Calculated properties

PbHfO3/SrZr0.5Hf0.5O3 heterojunction on a (001) SrZr0.5Hf0.5O3 substrate | a dielectric-dependent hybrid+SOC | VBO (PbHfO3 − SrZr0.5Hf0.5O3): 1.277 eV | calculated bandgap of PbHfO3: 3.581 eV | calculated bandgap of SrZr0.5Hf0.5O3: 6.167 eV